r2SCAN+rVV10 predicts that orthorhombic BaIBr (barium bromide iodide) [Pnma, No. 62] has a valence-band separation E$_{v1}$ − E$_{v2}$ of 0.07 eV. r2SCAN predicts that trigonal GaInTeO$_6$ [P$\bar{3}$1c, No. 163] has a valence-band separation E$_{v1}$ − E$_{v2}$ of 0.00 eV.